Computed values

AFQMC predicts that Al3BP4 [Pmm2, No. 25] has a cohesive energy of 4.398 eV/atom.